DFT-r2SCAN predicts that SrCaSeS3 (Aem2) has a unit cell volume of 562.6 Å³, a number of atoms in the cell of 24 and a volume per atom of 23.44 Å³.

DFT-PBEsol predicts that PdPt₃Y₂Zn₂ (P3m1) has a unit cell volume of 144.9 Å³ and a number of atoms in the cell of 8.

DFT-PBEsol gives GeN₂Zn (R3m) a unit cell volume (hexagonal axes, 12 atoms) of 138.0 Å³ and a volume per atom of 11.50 Å³.

optB88-vdW gives Bi₇F₁₁O₅ (C2) a unit cell volume (46 atoms) of 694.1 Å³ and a volume per atom of 15.09 Å³.

rev-vdW-DF2 predicts that ReS₂Te₂Zr (P3m1) has a unit cell volume of 144.8 Å³ and a number of atoms in the cell of 6.

DFT (LDA) predicts that InGeSbTe4 (I-4m2) has a unit cell volume of 412.9 Å³ and a number of atoms in the cell of 14.

MACE-MPA-0 (machine-learned potential) gives C8H28F10N4O2Ti2 (P21/c) (remark: not the ground state; doubtful: it relaxed to a cell whose proportions differ from the given one's by over 8%) a unit cell volume of 1145 Å³, a number of atoms in the cell of 108 and a volume per atom of 10.60 Å³.

DFT-HSE06 gives C40 Si₂Ta a unit cell volume (9 atoms) of 129.5 Å³ and a volume per atom of 14.38 Å³.

PET-OMat-S (machine-learned potential) predicts that Ni₅Ru (Pmmn) has a unit cell volume of 135.8 Å³, a number of atoms in the cell of 12 and a volume per atom of 11.32 Å³.

PET-OMat-S (machine-learned potential) predicts that As₂FePdSr (F222) has a unit cell volume of 401.3 Å³ and a number of formula units Z of 4.

MACE-MPA-0 (machine-learned potential) gives ZrCoGe2 (P4/nmm) a unit cell volume (8 atoms) of 129.7 Å³ and a volume per atom of 16.22 Å³.

MACE-MPA-0 (machine-learned potential) predicts that Ti3Pt2Ni (P21/m) has a unit cell volume of 184.0 Å³ and a number of atoms in the cell of 12.

r2SCAN+U predicts that FeO₃Y (R3̄c) has a unit cell volume (hexagonal axes) of 339.9 Å³ and a number of formula units Z of 6.

r2SCAN+rVV10 gives SnCl3F (C2221) a unit cell volume of 555.8 Å³ and a number of atoms in the cell of 20.

DFT-PBE gives InTe (Fm-3m) a unit cell volume of 247.1 Å³, a number of atoms in the cell of 8 and a volume per atom of 30.89 Å³.

DFT-PBE gives CMoTi (P3m1) a unit cell volume (Z = 1) of 37.88 Å³.

DFT (LDA) predicts that AgRu₂Ta (I4̄m2) has a unit cell volume of 117.2 Å³, a number of atoms in the cell of 8 and a volume per atom of 14.65 Å³.

SevenNet-0 (machine-learned potential) gives Hf₂Se₈TiZr (I4̄2m) a unit cell volume (24 atoms) of 558.9 Å³.

DFT-HSE06 predicts that CaGa₂Sr₃ (P4/mmm) has a unit cell volume of 215.2 Å³, a number of formula units Z of 1 and a volume per atom of 35.86 Å³.

DFT-HSE06 predicts that Cd₃S₂Se₂Zn (R3m) has a unit cell volume (hexagonal axes) of 617.6 Å³ and a number of formula units Z of 3.

DFT-r2SCAN gives Hg₄SSeTe₂ (P4̄2m) a unit cell volume of 252.2 Å³, a number of formula units Z of 1 and a volume per atom of 31.52 Å³.

DFT-PBEsol gives AgAuIn₂Ni (P3m1) a unit cell volume of 92.83 Å³, a number of atoms in the cell of 5 and a volume per atom of 18.57 Å³.

WC predicts that PtSeTe (P3m1) (remark: doubtful: it relaxed to a cell whose proportions differ from the given one's by over 8%) has a unit cell volume of 65.58 Å³, a number of atoms in the cell of 3 and a volume per atom of 21.86 Å³.

DFT-r2SCAN gives Ba₃Si₄Zn₂ (C2/m) a unit cell volume of 472.0 Å³ and a number of formula units Z of 2.